Q: What does r²SCAN give for Ba5Ge2Te2 [Cmce, No. 64]?
A: The volume of the unit cell (36 atoms) is 1401 Å³.

Q: What does GGA-PBEsol give for BaCF [C2/m]?
A: The volume of the unit cell (Z = 4) is 252.4 Å³.

Task: estimate the PET-OMAD-S (machine-learned potential) result for InGaSe2 [Pmn21, No. 31].
Answer: volume of the unit cell 191.6 Å³ and number of atoms in the cell 8

Task: estimate the GGA-PBEsol result for VMn2GaO6 [R3, No. 146].
Answer: volume of the unit cell (hexagonal axes) 299.0 Å³, number of atoms in the cell 30 and volume per atom 9.967 Å³

Task: estimate the PET-MAD-S 1.6 (machine-learned potential) result for Li5Cl4F [R-3m, No. 166].
Answer: volume of the unit cell (hexagonal axes, 30 atoms) 448.7 Å³ and volume per atom 14.96 Å³

Task: estimate the r²SCAN result for AlTiTaO6 [P42nm, No. 102].
Answer: volume of the unit cell 186.1 Å³ and number of atoms in the cell 18

Task: estimate the GGA-PBEsol result for Li5HF4 [R-3m].
Answer: volume of the unit cell (hexagonal axes) 240.6 Å³, number of formula units Z 3 and volume per atom 8.020 Å³

Q: What does r²SCAN+U give for RbCo3O6 [C2/m]?
A: The volume of the unit cell is 273.8 Å³ and the number of atoms in the cell is 20.